With DFT-r2SCAN, we obtain for Sr3In2GeSi [No. 44] a states at the Fermi level of 0.26 per eV per atom.
Calculations on Zr6NbPd5 [Immm] with DFT-r2SCAN yield a states at the Fermi level of 0.96 per eV per atom.
With DFT-r2SCAN, we obtain for Ba2In3Sn2 [No. 12] a states at the Fermi level of 0.35 per eV per atom.
Calculations on MgIrPdGa [F-43m] with DFT-r2SCAN yield a states at the Fermi level of 0.36 per eV per atom.
With DFT-r2SCAN, we obtain for FePt5 [No. 38] a states at the Fermi level of 0.84 per eV per atom.
With DFT-r2SCAN, we obtain for Mg3RhIn3 [No. 12] a states at the Fermi level of 0.31 per eV per atom.
With DFT-r2SCAN, we obtain for Ba3LaAg4 [No. 123] a states at the Fermi level of 0.96 per eV per atom.
With DFT-r2SCAN, we obtain for SrMgPd2Ga4 [R-3m] a states at the Fermi level of 0.36 per eV per atom.
Calculations on UScPt6 [No. 123] with DFT-r2SCAN yield a states at the Fermi level of 0.43 per eV per atom.
Calculations on TaPd6Sn [No. 123] with DFT-r2SCAN yield a states at the Fermi level of 0.43 per eV per atom.
With DFT-r2SCAN, we obtain for Ca4Pd2AgAu [No. 166] a states at the Fermi level of 0.47 per eV per atom.
With r2SCAN+rVV10, we obtain for Ba3InBi3 [No. 62] a states at the Fermi level of 0.010 per eV per atom.
With DFT-r2SCAN, we obtain for Zr3Ti3NiSb2 [No. 189] a states at the Fermi level of 0.56 per eV per atom.
With DFT-r2SCAN, we obtain for TaMnPt14 [P4/mmm] a states at the Fermi level of 1.06 per eV per atom.
Calculations on YMg7Ni5 [No. 44] with DFT-r2SCAN yield a states at the Fermi level of 0.49 per eV per atom.
With r2SCAN+rVV10, we obtain for Ba4BiS2 [No. 63] a states at the Fermi level of 0.087 per eV per atom.
With DFT-r2SCAN, we obtain for La2PdGa8 [P4/mmm] a states at the Fermi level of 0.39 per eV per atom.
With DFT-r2SCAN, we obtain for Ba2CaAu4Ga3 [No. 115] a states at the Fermi level of 0.55 per eV per atom.
Calculations on DyTi2Ga4 [No. 139] with DFT-r2SCAN yield a states at the Fermi level of 0.51 per eV per atom.
With r2SCAN+U, we obtain for A-site-ordered perovskite PrCu3Mn4O12 a states at the Fermi level of 0.15 per eV per atom.
Calculations on TiAu4 [No. 71] with DFT-r2SCAN yield a states at the Fermi level of 0.44 per eV per atom.
Calculations on Ba5AlAt5 [No. 12] with r2SCAN+rVV10 yield a states at the Fermi level of 0.18 per eV per atom.
With DFT-r2SCAN, we obtain for Nb2Ni12P7 [No. 174] a states at the Fermi level of 0.24 per eV per atom.
With DFT-r2SCAN, we obtain for Au2Zn3 [No. 43] a states at the Fermi level of 0.22 per eV per atom.
With DFT-r2SCAN, we obtain for Sr2MgPt3Sb4 [No. 115] a states at the Fermi level of 0.26 per eV per atom.
Calculations on TaPd4Cu5 [P-1] with DFT-r2SCAN yield a states at the Fermi level of 0.41 per eV per atom.
Calculations on YAgIn6 [No. 65] with DFT-r2SCAN yield a states at the Fermi level of 0.49 per eV per atom.
With DFT-r2SCAN, we obtain for Y6PtSn2 [No. 189] a states at the Fermi level of 0.56 per eV per atom.
With DFT-r2SCAN, we obtain for Zr4AlC2Se [No. 187] a states at the Fermi level of 0.20 per eV per atom.
Calculations on Pd9Al2Bi [No. 123] with DFT-r2SCAN yield a states at the Fermi level of 0.62 per eV per atom.
Calculations on Zr3Tc [Immm] with DFT-r2SCAN yield a states at the Fermi level of 0.84 per eV per atom.
With DFT-r2SCAN, we obtain for La2Mg4IrCu [Amm2] a states at the Fermi level of 0.49 per eV per atom.